Task: estimate the strained cells' levels (r2SCAN, without spin-orbit coupling) result for tetragonal Cu2HgSiTe4 (space group I-4).
Answer: deformation potential constant for holes 2.7 eV

Task: estimate the strained cells' levels (r2SCAN, without spin-orbit coupling) result for tetragonal Ga4GeSb2Te (space group I-4) (temperature: 600, bands: hse06, carriers: holes, doping: 19).
Answer: deformation potential constant for holes 2.0 eV

Task: estimate the strained cells' levels (r2SCAN, without spin-orbit coupling) result for rhombohedral La3Cu3BiSb3 (lanthanum copper bismuth antimonide) (space group R3c) (temperature: 900, bands: hse06, carriers: holes, doping: 19).
Answer: deformation potential constant for holes 1.4 eV